Calculated properties

Formula; Symmetry; Functional; Remark; Result
NiMn2SnO6; P1; r2SCAN+U and HSE06; signs depend on the cell's orientation; "piezoelectric strain coefficient (d21) 0.9 pC/N; piezoelectric strain coefficient (d22) -1.1 pC/N; piezoelectric strain coefficient (d23) 1.0 pC/N; piezoelectric strain coefficient (d24) -3.3 pC/N; piezoelectric strain coefficient (d25) -0.7 pC/N; piezoelectric strain coefficient (d26) -4.4 pC/N"
Zn3Al2Te6; R3; r2SCAN+rVV10 and r2SCAN; signs depend on the cell's orientation; "piezoelectric strain coefficient (d11) 1.3 pC/N; piezoelectric strain coefficient (d14) 0.8 pC/N; piezoelectric strain coefficient (d15) -2.4 pC/N; piezoelectric strain coefficient (d22) 0.0 pC/N; piezoelectric strain coefficient (d31) -0.6 pC/N; piezoelectric strain coefficient (d33) -0.4 pC/N"
Mg2Mo3O8; P63mc; r2SCAN+U; signs depend on the cell's orientation; "piezoelectric strain coefficient (d15) 6.5 pC/N; piezoelectric strain coefficient (d31) 0.4 pC/N; piezoelectric strain coefficient (d33) -0.4 pC/N"
PbB₅O₇F₃; No. 36; r2SCAN meta-GGA; signs depend on the cell's orientation; "piezoelectric strain coefficient (d15) -1.0 pC/N; piezoelectric strain coefficient (d24) -0.9 pC/N; piezoelectric strain coefficient (d31) -1.8 pC/N; piezoelectric strain coefficient (d32) 1.0 pC/N; piezoelectric strain coefficient (d33) 9.2 pC/N"
Zr3Pd4Sb4; I-42m; r2SCAN meta-GGA; signs depend on the cell's orientation; "piezoelectric strain coefficient (d14) 1.4 pC/N; piezoelectric strain coefficient (d36) 1.5 pC/N"
Ba4Zn3F14; P-62m; r2SCAN meta-GGA; signs depend on the cell's orientation; piezoelectric strain coefficient (d11) -5.7 pC/N
CaLaFeMoO6; Pc; r2SCAN+U and HSE06; signs depend on the cell's orientation; "piezoelectric strain coefficient (d31) -0.3 pC/N; piezoelectric strain coefficient (d32) 0.9 pC/N; piezoelectric strain coefficient (d33) -0.7 pC/N; piezoelectric strain coefficient (d35) 0.7 pC/N"
8H-silicon carbide; -; r2SCAN meta-GGA; signs depend on the cell's orientation; "piezoelectric strain coefficient (d15) 0.2 pC/N; piezoelectric strain coefficient (d31) 0.0 pC/N; piezoelectric strain coefficient (d33) 0.0 pC/N"
barium magnesium bismuth arsenide Ba₂MgBiAs; No. 36; r2SCAN+rVV10 and r2SCAN; signs depend on the cell's orientation; "piezoelectric strain coefficient (d15) 0.4 pC/N; piezoelectric strain coefficient (d24) -30.7 pC/N; piezoelectric strain coefficient (d31) 4.4 pC/N; piezoelectric strain coefficient (d32) -11.5 pC/N; piezoelectric strain coefficient (d33) 4.7 pC/N"
GaO (gallium monoxide); No. 92; r2SCAN meta-GGA; signs depend on the cell's orientation; piezoelectric strain coefficient (d14) -2.4 pC/N
rhombohedral cesium germanium chloride; No. 160; r2SCAN+rVV10 and r2SCAN; signs depend on the cell's orientation; "piezoelectric strain coefficient (d15) -13.9 pC/N; piezoelectric strain coefficient (d22) 3.1 pC/N; piezoelectric strain coefficient (d31) -7.0 pC/N; piezoelectric strain coefficient (d33) -12.5 pC/N"
Hf7ZrO16; P1; r2SCAN meta-GGA; signs depend on the cell's orientation; "piezoelectric strain coefficient (d11) 1.4 pC/N; piezoelectric strain coefficient (d12) -4.0 pC/N; piezoelectric strain coefficient (d13) -2.4 pC/N; piezoelectric strain coefficient (d14) 0.1 pC/N; piezoelectric strain coefficient (d15) -0.2 pC/N; piezoelectric strain coefficient (d16) -0.1 pC/N"